Calculated properties

Ga3Ir4Ti [Im-3m], (321) face | r2SCAN meta-GGA | surface energy 1.54 J/m²
Pa4CuTl11F32 [Cm], (11-1) face | r2SCAN meta-GGA | surface energy 0.16 J/m²
CsAlH2 [Cmcm], (100) surface, 14.8 Å film | DFT-LDA (remark: doubtful: it includes the strain energy of another functional's geometry) | surface energy 0.37 J/m²
Zn2WO4 [C2/c], (22-1) surface | r²SCAN+U | surface energy 0.39 J/m²
WSrN3 [P2_1/c], (001) face | r2SCAN meta-GGA (remark: may be polar) | surface energy 1.07 J/m²
TaMgN2 [R-3m], (10-14) face | r2SCAN meta-GGA | surface energy 1.14 J/m²
AgSbSO2F6 [P2_1/c], (010) face, terminated by O (out of SO) over F, O, S (out of SO), 2 F, Ag (out of AgSb), Sb (out of AgSb), 2 F, O (out of SO), F, F, F, O, S (out of SO) and 2 F | r2SCAN meta-GGA | surface energy 0.19 J/m²
Zn4Pd2Pt3 [P-3m1], (11-20) face, 8.5 Å slab | HSE06 hybrid DFT (remark: doubtful: it includes the strain energy of another functional's geometry) | surface energy 1.38 J/m²
Bi4Mg5Ba [P-3m1], (0001) face | r²SCAN+rVV10 | surface energy 0.40 J/m²
Fe3TmSi2 [P6/mmm], (21-32) face | r2SCAN meta-GGA | surface energy 2.15 J/m²
Ti3Cu4 [I4/mmm], (110) surface, ending in Ti3Cu4 over Ti3Cu4 | r2SCAN meta-GGA | surface energy 1.96 J/m²
HfRuIrIn [F-43m], (110) surface | DFT (PBEsol) | surface energy 2.16 J/m²
ScLuO2 [R-3m], (10-11) face | r2SCAN meta-GGA | surface energy 1.34 J/m²
LiBaCuS2 [Fddd], (103) surface | r2SCAN meta-GGA | surface energy 0.47 J/m²
ZnZr6Sb2 [P-62m], (10-10) face, 13.2 Å slab | DFT-LDA (remark: doubtful: it includes the strain energy of another functional's geometry) | surface energy 1.78 J/m²
BiLa4Te3 [I4/mmm], (100) face | r2SCAN meta-GGA | surface energy 0.47 J/m²
GaIrTi6 [Pm-3], (100) face | DFT-LDA | surface energy 2.25 J/m²
NbHfC2 [R3m], (01-12) face | r2SCAN meta-GGA | surface energy 2.04 J/m²
AlFe2 [P-3m1], (01-11) face | r2SCAN meta-GGA | surface energy 2.08 J/m²
Ge, (100) face | r2SCAN meta-GGA | surface energy 1.10 J/m² [measured: Ge (Fd-3m): surface energy 1.06 J/m² ({111} implied)]
AlGe3O8 [Cmmm], (310) face | r²SCAN+rVV10 | surface energy 1.10 J/m²
K2CdCr2O8·2H2O [P-1], (01-1) face, terminated by KH over O | r2SCAN meta-GGA | surface energy 0.26 J/m²
scheelite ThGeO4, (110) face, terminated by 2 O over ThGe | r2SCAN meta-GGA | surface energy 1.26 J/m²
KCsTe [P4/nmm], (102) face | r²SCAN+rVV10 | surface energy 0.29 J/m²